Computed values

At the r²SCAN level, HfZrTiNi4As3P in No. 6 shows a conventional cell volume (Z = 1) of 165.7 Å³ and a volume per atom of 15.06 Å³.
At the r²SCAN+rVV10 level, Tl2S in No. 194 shows a conventional cell volume of 180.4 Å³ and a number of atoms in the cell of 6.